DFT results

We ran r2SCAN+rVV10 on LaScO3 (100)/Mo (110) (remark: this method missed its lab check) and found that its out-of-plane static dielectric constant of the film is 27.9. We ran r2SCAN+rVV10 on P-1 HfZrO4(101) on Fm-3m Ag(110) (remark: this method missed its lab check) and found that its out-of-plane static dielectric constant of the film is 17.3.